First-principles data

compound & space group & system & theory & result \\
\hline
Cs4Pa3US12 & Im-3m & evaluated at temperature T = 300 K & r²SCAN+rVV10 & third-order anharmonic force in classically sampled thermal configurations as a percent of the harmonic force 19; percentage contribution of four-phonon processes to the scattering of heat-carrying phonons 17 \\
manganese orthotellurate & R-3, #148 & evaluated at temperature T = 600 K & r²SCAN+U & third-order anharmonic force in classically sampled thermal configurations as a percent of the harmonic force 21; percentage contribution of four-phonon processes to the scattering of heat-carrying phonons 15; percentage contribution of tunneling to thermal conductivity 31 \\
RbBa$_{2}$BiO$_{5}$ & Immm, #71 & evaluated at temperature T = 300 K & r2SCAN & third-order anharmonic force in classically sampled thermal configurations as a percent of the harmonic force 16; percentage contribution of four-phonon processes to the scattering of heat-carrying phonons 23; percentage contribution of tunneling to thermal conductivity 14 \\
CoIrAsO$_{6}$ & P-31c, #163 & evaluated at temperature T = 300 K & r²SCAN+U & third-order anharmonic force in classically sampled thermal configurations as a percent of the harmonic force 12; percentage contribution of four-phonon processes to the scattering of heat-carrying phonons 4; percentage contribution of tunneling to thermal conductivity 3 \\